Calculated properties

r2SCAN, quasi-harmonic to first order run on SrZn2Ge2O7 (space group Cmcm) finished: coefficient of linear thermal expansion parallel to c at room temperature from DFT with the r2SCAN functional = 8.2 ×10⁻⁶ K⁻¹